Al3 F1 O6 Si1 (#160) by DFT (r2SCAN) -> cell volume V (hexagonal axes) 346.8 Å³, number of atoms in the cell 33, volume per atom 10.51 Å³
cubic perovskite SRO by DFT-PBEsol (remark: not the ground state) -> conventional cell volume 59.90 Å³, number of formula units Z 1
ThCr2Si2-type SrCo2Si2 by DFT-PBEsol -> unit cell volume 158.9 Å³, number of formula units Z 2
Li2SrCaN2 (P21/m) by DFT (r2SCAN) -> cell volume V 183.2 Å³, number of formula units Z 2
Mn35 O40 Sb2 (#2) by r2SCAN+U -> cell volume V (77 atoms) 879.3 Å³
rutile tin dioxide (#136) by r2SCAN+SOC -> unit-cell volume (Z = 2) 72.51 Å³
Co2 Ni2 Pt3 Ru1 (#99) by MACE-MPA-0 (machine-learned potential) -> unit cell volume 105.5 Å³, number of atoms in the cell 8
Ge5 Si1 (#156) by DFT-PBE -> cell volume 139.7 Å³, number of formula units Z 1
HfGeTe4 (Cmc21) by r2SCAN+rVV10 -> cell volume 713.5 Å³, number of atoms in the cell 24
bcc iron by DFT (LDA) -> cell volume V (2 atoms) 20.92 Å³
Hf1 Mo1 O8 Ti2 (#65) by DFT-PBEsol -> unit cell volume (Z = 2) 265.6 Å³, volume per atom 11.07 Å³
Pd8 Zn1 (#139) by hybrid DFT (HSE06) -> unit cell volume (Z = 2) 266.2 Å³, volume per atom 14.79 Å³